{"formula": "Sc2GaC", "sg": "C2/c", "xc": "r2SCAN", "magnetic moment per atom [μ_B/atom]": 0.00}
{"formula": "Li₂VTeO₆", "sg": "#34", "xc": "r2SCAN", "magnetic moment per atom [μ_B/atom]": 0.00}
{"formula": "Sr₈In₃", "sg": "#2", "xc": "r2SCAN", "magnetic moment per atom [μ_B/atom]": 0.00}
{"formula": "CrFe₂Al", "sg": "#216", "xc": "LDA (VWN)", "remark": "doubtful", "magnetic moment per atom [μ_B/atom]": 0.64, "measured": "CrFe2Al (L21, Fm-3m): saturation moment per atom 0.417 μB (4.2 K)"}
{"formula": "Co4PdPt3", "sg": "P-6m2", "xc": "PBEsol", "magnetic moment per atom [μ_B/atom]": 1.10}
{"formula": "Cr4PuS8", "sg": "R-3m", "xc": "r2SCAN", "magnetic moment per atom [μ_B/atom]": 0.77}
{"formula": "Bi₄GeSe₇", "sg": "#164", "xc": "rev-vdW-DF2", "magnetic moment per atom [μ_B/atom]": 0.00}
{"formula": "SrVO₂", "sg": "#166", "xc": "PBEsol+SOC", "remark": "not the ground state", "magnetic moment per atom [μ_B/atom]": 0.70}
{"formula": "In₂CuO₄", "sg": "#130", "xc": "r²SCAN+D3(BJ)-ATM", "remark": "not the ground state", "magnetic moment per atom [μ_B/atom]": 0.14}
{"formula": "TaNi5PdTe2", "sg": "C2/m", "xc": "r2SCAN", "magnetic moment per atom [μ_B/atom]": 0.00}
{"formula": "Cd₂SnSe₄", "sg": "#82", "xc": "r²SCAN+rVV10", "magnetic moment per atom [μ_B/atom]": 0.00}
{"formula": "Cs₁₆HgZn₄P₈", "sg": "#166", "xc": "HSE06", "magnetic moment per atom [μ_B/atom]": 0.00}
{"formula": "La4Au3Zn", "sg": "Pmm2", "xc": "r2SCAN", "magnetic moment per atom [μ_B/atom]": 0.04}
{"formula": "Ba2Ni(BO3)2", "sg": "C2/m", "xc": "r²SCAN+U", "magnetic moment per atom [μ_B/atom]": 0.00}
{"formula": "Ni₅PdIn₂", "sg": "#139", "xc": "WC", "magnetic moment per atom [μ_B/atom]": 0.17}
{"formula": "Rh4CoPtAl6", "sg": "P4/mmm", "xc": "PBEsol", "magnetic moment per atom [μ_B/atom]": 0.01}